Calculated properties

1. MgCdZn<sub>2</sub>Te<sub>4</sub> (I-42m), Zn vacancy defect: r²SCAN+rVV10 with HSE06 band edges (remark: further charges may be stable) spectral width of the emission at room temperature (e⁻ capture, initial q = -1) 0.31 eV
2. Ca<sub>3</sub>Fe<sub>2</sub>Sn<sub>7</sub> (Cmmm): DFT-r2SCAN 3d orbital population per Fe atom (occupied states) 6.9, occupied Fe 3d band center relative to the Fermi level -2.55 eV, 5s orbital population per Sn atom (occupied states) 1.6, occupied Sn 5s band center relative to the Fermi level -7.37 eV, 5p orbital population per Sn atom (occupied states) 3.0, occupied Sn 5p band center relative to the Fermi level -2.75 eV
3. Cu<sub>6</sub>CdFe<sub>2</sub>Sn<sub>3</sub>S<sub>12</sub> (I-4): DFT-r2SCAN (remark: without scattering by spins) BTE-calculated LTC along the a axis at room temperature using r2SCAN 5.58 W/(m·K), phonon thermal conductivity along b at room temperature from r²SCAN Boltzmann transport calculations 5.58 W/(m·K), lattice thermal conductivity along [001] at room temperature obtained by solving the BTE with r2SCAN force constants 4.57 W/(m·K), isotopically pure average lattice thermal conductivity at room temperature (r2SCAN, BTE) 5.29 W/(m·K), largest principal value of the r2SCAN BTE lattice thermal conductivity tensor at room temperature 5.58 W/(m·K)
4. Mg3ZnO4 (P4/mmm), interstitial Zn: r²SCAN with HSE06 band edges (remark: further charges may be stable) full width at half maximum of the emission band at room temperature for hole capture at charge +1 0.62 eV
5. LaFeNb2O7Br (P4/mmm): DFT-r2SCAN mean atomic volume 15.0 Å³/atom
6. Ca<sub>2</sub>Rh<sub>4</sub>GaGe<sub>3</sub> (P-4m2): DFT-r2SCAN ħω_p 4.17 eV, root-mean-square Fermi velocity 5.21 ×10⁵ m/s, resistivity–mean free path product (ρλ) 15.6 ×10⁻¹⁶ Ω m², lowest Drude plasma frequency 3.32 eV, ω<sub>p</sub>,max 4.54 eV, resistivity × MFP along the best axis 12.9 ×10⁻¹⁶ Ω m²
7. Y3Te2Se2 (C2/m): r²SCAN+rVV10 ⟨V<sub>Bader</sub>⟩(Y) 16.0 Å^3, ⟨V<sub>Bader</sub>⟩(Te) 44.1 Å^3, ⟨V<sub>Bader</sub>⟩(Se) 34.3 Å^3
8. Sc<sub>3</sub>Zr<sub>2</sub>Zn<sub>3</sub> (Immm): DFT-r2SCAN ρ × λ (worst axis) 24.9 ×10⁻¹⁶ Ω m²
9. InGeO<sub>3</sub> (C2/m), (11-1) slab: DFT-r2SCAN specific surface energy 1.22 J/m²
10. Zr<sub>3</sub>Ga<sub>7</sub> (C2/m): DFT-r2SCAN Bader partial charge averaged over Zr sites 1.23 e, Bader partial charge averaged over Ga sites -0.53 e
11. CuGa<sub>4</sub>MnSe<sub>8</sub> (R3m), +3% (0001) biaxial strain: DFT-PBEsol magnetization M 0.26 μ_B/atom
12. BaNd<sub>2</sub>NiO<sub>5</sub> (Immm): r²SCAN+U G-modulus 63.1 GPa, E-modulus 163 GPa, negative ratio of transverse to axial strain 0.29, volumetric mass density 7.00 g cm⁻³, bulk modulus −V(∂P/∂V) 131 GPa, Ranganathan–Ostoja-Starzewski anisotropy index 0.68